{"formula": "potassium tin trichloride", "sg": "Pnma", "xc": "HSE06 hybrid DFT", "calculated band gap [eV]": 3.93}
{"formula": "Na₃BP₂", "sg": "C2/m", "xc": "a fit to the RPA's screening (on r²SCAN's bands)", "reciprocal screening length [Å⁻¹]": 1.09}
{"formula": "WPd8", "sg": "I4/mmm", "xc": "DFT (PBE)", "magnetization M [μB per atom]": 0.00}
{"formula": "strontium chloride fluoride", "sg": "P-62m", "xc": "r2SCAN meta-GGA", "ρ_calc [g/cm³]": 4.04, "ΔE vs. competing phases [meV/atom]": 123, "E_coh [eV/atom]": 4.81}
{"formula": "Cu₂O:Li ([Li] = 10^15 cm⁻³, growth temperature 650 °C, anion share 0)", "xc": "VASP (PBEsol with hybrid band edges)", "acceptor energy level [eV]": 0.145}
{"formula": "AgCuAl", "sg": "F-43m", "xc": "r2SCAN meta-GGA", "compression modulus [GPa]": 96}
{"formula": "diamond-cubic Ge", "sg": "Fd-3m", "xc": "Tersoff (force field)", "Voigt–Reuss–Hill shear modulus [GPa]": 58.05, "Young's modulus (Voigt–Reuss–Hill average) [GPa]": 138.7, "elastic stiffness constant C11 [GPa]": 138.5, "elastic stiffness constant C12 [GPa]": 44.42, "elastic stiffness constant C44 [GPa]": 66.83, "measured": "shear modulus = 56.6 GPa (diamond, isotropic polycrystal average), Young's modulus = 131.6 GPa (isotropic aggregate from single-crystal elastic constants), C11 = 128.4 GPa (single crystal), C12 = 48.3 GPa (single crystal, 298 K), C44 = 67 GPa (diamond, single crystal)"}
{"formula": "Cs₂GaAlH₄", "sg": "Pmma", "xc": "DD-r²SCANH with spin-orbit coupling", "calculated band gap [eV]": 1.69}
{"formula": "B3P4N3Se2", "sg": "P3", "xc": "r2SCAN meta-GGA", "calculated E_P at the smallest direct gap [eV]": 0.02}
{"formula": "Ti₃Mo₃Si₂B", "sg": "P-62m", "xc": "r2SCAN meta-GGA", "compression modulus [GPa]": 198}
{"formula": "CaLa₂O₄", "sg": "Fd-3m", "xc": "HSE06 hybrid DFT", "calculated band gap [eV]": 5.27}
{"formula": "V₄AlGeC₂", "sg": "P-6m2", "xc": "DFT (PBEsol)", "minimum eigenvalue of the electron-phonon resistivity tensor ρ_e-ph at 300 K [μΩ-cm]": 11.80, "ratio of the resistivity along the least conductive direction to that along the most conductive": 4.75, "resistivity due to phonon scattering at 77 K, calculated with Ziman's formula [μΩ-cm]": 1.30, "phonon-limited temperature coefficient of resistivity α (300 K) [% per K]": 0.44, "electron momentum relaxation time at 300 K (Drude model) [fs]": 20.4, "DFT-PBEsol intraband plasma frequency [eV]": 3.87}